{"formula": "KAg3F6", "sg": "Cmmm", "xc": "r2SCAN", "P(EF) [%]": 84}
{"formula": "Ni2FePdO6", "sg": "R3", "xc": "r2SCAN", "P(EF) [%]": -99}